DFT results

PaSc$_{2}$Cs$_{2}$Te$_{6}$ (C2/m) | r2SCAN+rVV10 | principal EFG component V$_{zz}$ at the Cs site: -9.58 ×10²¹ V/m² | η of the EFG at Cs: 0.11 | absolute value of the nuclear quadrupole coupling constant of cesium: 0.795 MHz | highest Cs NQR frequency: 0.170 MHz | principal EFG component V$_{zz}$ at the Sc site: -0.30 ×10²¹ V/m² | η of the EFG at Sc: 0.06
GaZnCo$_{2}$ (P4/mmm) | r2SCAN meta-GGA | principal EFG component V$_{zz}$ at the Co site: -0.63 ×10²¹ V/m² | η of the EFG at Co: 0.42 | absolute value of the nuclear quadrupole coupling constant of cobalt: 6.35 MHz | highest Co NQR frequency: 1.34 MHz | principal EFG component V$_{zz}$ at the Zn site: -1.81 ×10²¹ V/m² | η of the EFG at Zn: 0.00
TlZnRuF6 (Imma) | r2SCAN meta-GGA | principal EFG component V$_{zz}$ at the Tl site: -3.16 ×10²¹ V/m² | η of the EFG at Tl: 0.49 | principal EFG component V$_{zz}$ at the Zn site: -3.91 ×10²¹ V/m² | η of the EFG at Zn: 0.37 | absolute value of the nuclear quadrupole coupling constant of zinc: 11.5 MHz | highest Zn NQR frequency: 3.37 MHz
Zn$_{2}$Ag$_{3}$Ca$_{3}$ (Cmcm) | r2SCAN meta-GGA | principal EFG component V$_{zz}$ at the Zn site: 2.31 ×10²¹ V/m² | η of the EFG at Zn: 0.26 | absolute value of the nuclear quadrupole coupling constant of zinc: 6.81 MHz | highest Zn NQR frequency: 2.02 MHz
TaRb$_{2}$Br$_{4}$Cl$_{2}$ (C2/m) | r2SCAN+rVV10 | principal EFG component V$_{zz}$ at the Rb site: -1.16 ×10²¹ V/m² | η of the EFG at Rb: 0.27 | absolute value of the nuclear quadrupole coupling constant of rubidium: 3.76 MHz | highest Rb NQR frequency: 1.90 MHz | principal EFG component V$_{zz}$ at the Ta site: 6.81 ×10²¹ V/m² | η of the EFG at Ta: 0.13
La$_{5}$GeS$_{4}$ (I4/m) | r2SCAN+rVV10 | principal EFG component V$_{zz}$ at the Ge site: 2.60 ×10²¹ V/m² | η of the EFG at Ge: 0.00 | absolute value of the nuclear quadrupole coupling constant of germanium: 12.3 MHz | highest Ge NQR frequency: 2.06 MHz | principal EFG component V$_{zz}$ at the S site: -0.40 ×10²¹ V/m² | η of the EFG at S: 0.84
C$_{24}$H$_{24}$N$_{10}$O$_{2}$Pd (P-1) | r2SCAN+rVV10 | principal EFG component V$_{zz}$ at the O site: -12.8 ×10²¹ V/m² | η of the EFG at O: 0.83 | absolute value of the nuclear quadrupole coupling constant of oxygen: 7.90 MHz | highest O NQR frequency: 2.15 MHz
CuScSnS3 (Cmcm) | r2SCAN meta-GGA | principal EFG component V$_{zz}$ at the Cu site: 1.44 ×10²¹ V/m² | η of the EFG at Cu: 0.77 | absolute value of the nuclear quadrupole coupling constant of copper: 7.68 MHz | highest Cu NQR frequency: 4.20 MHz | principal EFG component V$_{zz}$ at the Sc site: 0.91 ×10²¹ V/m² | η of the EFG at Sc: 0.16